DFT results

K₂Zn₃Cl₈ [C2/m] | r2SCAN+rVV10 | energy above hull (E_hull): 46 meV per atom | atomisation energy per atom: 3.01 eV atom⁻¹ | mass density: 2.65 g cm⁻³
LaSc₅In₆ [Immm] | DFT (r2SCAN) | mean atomic volume: 23.8 Å^3/atom
Na₂Sc₅S₆ [R3̄m], (0001) surface plane | r2SCAN+rVV10 | surface energy: 0.40 J/m²
L10 FeNi | PBEsol+DMFT at 600 K with a fixed double counting | magnetic-ion PDOS normalized to the total DOS at the poorer DMFT gap edge (0 when the gap is absent or determined by a wide band): 0.00 % | DMFT lasting moment m averaged over the Fe sites: 2.19 μ_B